Calculated properties

cubic Zn4P6ON12 (I-43m), (110) surface plane, half a plane of P termination above 2 N, Zn and P2N3 / DFT-r2SCAN / position of filled surface states above the valence band edge 1.52 eV / depth of empty surface states below the conduction band minimum 0.43 eV / mean in-plane tensile surface stress 3.8 N/m